First-principles data

compound; space group; method; result
Pt2Nb; I4/mmm; MACE-MPA-0 (machine-learned potential); unit cell volume (6 atoms) 100.3 Å³
AlRb3H6; Fm-3m; r2SCAN meta-GGA; "unit cell volume 682.8 Å³; number of formula units Z 4; volume per atom 17.07 Å³"
ZnPtMg; F-43m; DFT (PBEsol); unit cell volume (Z = 4) 219.3 Å³
BiInCuCo; Pmn2_1; PET-OMat-S (machine-learned potential); "unit cell volume 146.6 Å³; number of atoms in the cell 8"
Mo3Zn2O8; P6_3mc; r2SCAN0; "unit cell volume 280.0 Å³; number of atoms in the cell 26"
PaYNaS4; Imma; r2SCAN+rVV10; "unit cell volume 761.0 Å³; number of formula units Z 4"
Hf2SSe3; P3m1; r2SCAN+D3(BJ)+SOC; "unit cell volume 146.8 Å³; number of formula units Z 1"
Ru2MgB2; P4/mbm; DFT (PBEsol); unit cell volume (Z = 2) 104.7 Å³
Ni2Ge; Pnma; PET-OMat-S (machine-learned potential); "unit cell volume 142.8 Å³; number of formula units Z 4"
ZnGa4P4S; R3m; DFT (PBEsol); unit cell volume (hexagonal axes, 30 atoms) 599.4 Å³
Ag3CuGe2Se2Te4; P1; PET-OMat-S (machine-learned potential); "unit cell volume 349.0 Å³; number of atoms in the cell 12"
Nb2FeSr3O9; P-3m1; DFT (PBEsol); unit cell volume (15 atoms) 190.0 Å³